## YSeF [P21/m], F on Se's site, site 2e at 0.16 0.25 0.99
r2SCAN with HSE06 band edges results
remark: further charges may be stable
transition level above valence band (+1/0): 2.98 eV
transition level below conduction band (+1/0): 0.07 eV